{"compound": "Al4CuIr", "space_group": "C2/m", "method": "MACE-MPA-0 (machine-learned potential)", "VRH shear modulus G [GPa]": 54.46, "modulus of elasticity (Hill average) [GPa]": 145.8, "ν (Hill average)": 0.339, "longitudinal sound velocity vl (polycrystalline) [km/s]": 5.617, "isotropic aggregate VS [km/s]": 2.773, "Debye temperature derived from elastic moduli [K]": 382.6}
{"compound": "Pd3ScCd2", "space_group": "P4/mmm", "method": "PET-OMat-S (machine-learned potential)", "VRH shear modulus G [GPa]": 28.35, "modulus of elasticity (Hill average) [GPa]": 78.20, "elastic tensor component C11 [GPa]": 124.3, "elastic tensor component C12 [GPa]": 114.4, "elastic tensor component C13 [GPa]": 85.66, "elastic tensor component C33 [GPa]": 149.9}
{"compound": "CoRu2Ta", "space_group": "Pmm2", "method": "SevenNet-l3i5 (machine-learned potential)", "VRH shear modulus G [GPa]": 41.95, "modulus of elasticity (Hill average) [GPa]": 119.2, "ν (Hill average)": 0.420, "longitudinal sound velocity vl (polycrystalline) [km/s]": 4.838, "isotropic aggregate VS [km/s]": 1.794, "Debye temperature derived from elastic moduli [K]": 251.1}
{"compound": "Ti2Hf2CN3", "space_group": "Pmmm", "method": "PET-OMAD-S (machine-learned potential)", "VRH shear modulus G [GPa]": 174.2, "modulus of elasticity (Hill average) [GPa]": 428.4, "ν (Hill average)": 0.229, "longitudinal sound velocity vl (polycrystalline) [km/s]": 7.071, "isotropic aggregate VS [km/s]": 4.190, "Debye temperature derived from elastic moduli [K]": 629.0}
{"compound": "Sn2CaKO6", "space_group": "Cmmm", "method": "SevenNet-0 (machine-learned potential)", "VRH shear modulus G [GPa]": 56.39, "modulus of elasticity (Hill average) [GPa]": 147.1, "ν (Hill average)": 0.304, "longitudinal sound velocity vl (polycrystalline) [km/s]": 6.321, "isotropic aggregate VS [km/s]": 3.355, "Debye temperature derived from elastic moduli [K]": 466.8}
{"compound": "HfGe3O8", "space_group": "Cmmm", "method": "PET-OMAD-S (machine-learned potential)", "VRH shear modulus G [GPa]": 114.6, "modulus of elasticity (Hill average) [GPa]": 292.8, "ν (Hill average)": 0.278, "longitudinal sound velocity vl (polycrystalline) [km/s]": 7.227, "isotropic aggregate VS [km/s]": 4.009, "Debye temperature derived from elastic moduli [K]": 613.5}
{"compound": "SrBaSi", "space_group": "F-43m", "method": "PET-OMat-S (machine-learned potential)", "VRH shear modulus G [GPa]": 12.25, "modulus of elasticity (Hill average) [GPa]": 31.31, "elastic tensor component C11 [GPa]": 53.99, "elastic tensor component C12 [GPa]": 8.17, "elastic tensor component C44 [GPa]": 7.84, "ν (Hill average)": 0.277}
{"compound": "CdMg2Te2Se", "space_group": "Cmc21", "method": "PET-OMAD-S (machine-learned potential)", "VRH shear modulus G [GPa]": 12.39, "modulus of elasticity (Hill average) [GPa]": 33.64, "maximum zone-centre vibrational frequency of the computational cell [cm⁻¹]": 270.2, "enthalpy of mixing ΔH_mix from the Cmc21 end members Mg2CdTe3 and Mg2CdSe3 [meV per atom]": 15.61, "ν (Hill average)": 0.358, "longitudinal sound velocity vl (polycrystalline) [km/s]": 3.574}
{"compound": "K2ZrTeO6", "space_group": "Fm-3m", "method": "SevenNet-0 (machine-learned potential)", "VRH shear modulus G [GPa]": 95.10, "modulus of elasticity (Hill average) [GPa]": 234.1, "elastic tensor component C11 [GPa]": 304.9, "elastic tensor component C12 [GPa]": 64.75, "elastic tensor component C44 [GPa]": 81.33, "ν (Hill average)": 0.231}
{"compound": "AgRaSH", "space_group": "P4/nmm", "method": "PET-MAD-S 1.6 (machine-learned potential)", "VRH shear modulus G [GPa]": 17.13, "modulus of elasticity (Hill average) [GPa]": 45.46, "elastic tensor component C11 [GPa]": 79.56, "elastic tensor component C12 [GPa]": 26.17, "elastic tensor component C13 [GPa]": 31.98, "elastic tensor component C33 [GPa]": 57.70}
{"compound": "PtRu6Nb5", "space_group": "Immm", "method": "PET-OMAD-S (machine-learned potential)", "VRH shear modulus G [GPa]": 87.14, "modulus of elasticity (Hill average) [GPa]": 234.0, "ν (Hill average)": 0.343, "longitudinal sound velocity vl (polycrystalline) [km/s]": 5.629, "isotropic aggregate VS [km/s]": 2.755, "Debye temperature derived from elastic moduli [K]": 371.4}
{"compound": "PbPt5", "space_group": "Cmmm", "method": "PET-OMAD-S (machine-learned potential)", "VRH shear modulus G [GPa]": 37.05, "modulus of elasticity (Hill average) [GPa]": 105.0, "ν (Hill average)": 0.418, "longitudinal sound velocity vl (polycrystalline) [km/s]": 3.602, "isotropic aggregate VS [km/s]": 1.355, "Debye temperature derived from elastic moduli [K]": 180.8}